PBEsol+DMFT run on Ti₂Ru₃Al in P4/mmm finished: electronic heat capacity coefficient γ = 6.024 mJ/(mol K²)
r²SCAN run on Ag₄SO₄ in I-42m finished: energy above hull = 78 meV/atom, cohesive energy = 3.59 eV/atom, states at Fermi level = 0.02 per eV per atom, unenhanced Sommerfeld coefficient = 0.45 mJ/(mol K²), density = 6.31 g/cm³